DFT results

| Crystal | Symmetry | Theory | Result |
|---|---|---|---|
| BaNd2CuO5 | P4/mbm, #127 | revPBE | volume of the unit cell 274.7 Å³; number of formula units Z 2 |
| BaBiO2Br | Cmcm, #63 | HSE06 | conventional cell volume 470.4 Å³; number of atoms in the cell 20 |
| AlBN2 | Amm2, #38 | rVV10 | cell volume (Z = 6) 267.0 Å³; volume per atom 11.13 Å³ |
| CuSbF4 | R-3m, #166 | r2SCAN | unit cell volume (hexagonal axes) 240.9 Å³; number of formula units Z 3 |